{"compound": "Sc4CuPd3", "space_group": "P4/mmm", "method": "r²SCAN", "unit cell volume [Å³]": 141.0, "number of atoms in the cell": 8, "volume per atom [Å³]": 17.63}
{"compound": "CrZnO2", "space_group": "R-3m", "method": "r²SCAN", "conventional cell volume (hexagonal axes) [Å³]": 137.3, "number of formula units Z": 3}
{"compound": "orthorhombic ordered Si0.5Sn0.5", "space_group": "Imm2", "method": "PET-MAD-S 1.6 (machine-learned potential)", "cell volume V (20 atoms) [Å³]": 541.6}
{"compound": "monoclinic In3GaSe3S", "space_group": "Cm", "method": "PBE+D3(BJ)", "cell volume [Å³]": 434.3, "number of formula units Z": 2, "volume per atom [Å³]": 27.14}
{"compound": "BiSb3Se3Te3", "space_group": "Cm", "method": "PBE+D3(BJ)", "volume of the unit cell [Å³]": 589.8, "number of formula units Z": 2}
{"compound": "tetragonal Sr2HgP2", "space_group": "I4/mmm", "method": "PET-OMat-S (machine-learned potential)", "volume of the conventional unit cell [Å³]": 315.5, "number of atoms in the cell": 10}
{"compound": "tetragonal Sn3SeTe2", "space_group": "I4/mmm", "method": "GGA-PBEsol", "unit-cell volume [Å³]": 354.5, "number of formula units Z": 2, "volume per atom [Å³]": 29.54}
{"compound": "monoclinic Ag2GaSe2S", "space_group": "Cc", "method": "r²SCAN", "cell volume V (24 atoms) [Å³]": 579.1}
{"compound": "Pb2SnTi3O9", "space_group": "P4/mmm", "method": "MACE-MPA-0 (machine-learned potential)", "cell volume [Å³]": 187.2, "number of formula units Z": 1}
{"compound": "B2 SiCo", "method": "MACE-MPA-0 (machine-learned potential)", "unit cell volume [Å³]": 20.81, "number of atoms in the cell": 2}
{"compound": "C15 Laves phase BaPd2", "method": "r²SCAN", "cell volume V [Å³]": 514.6, "number of atoms in the cell": 24}
{"compound": "AlB2-type zirconium diboride", "space_group": "P6/mmm", "method": "HSE", "unit cell volume (Z = 1) [Å³]": 30.46}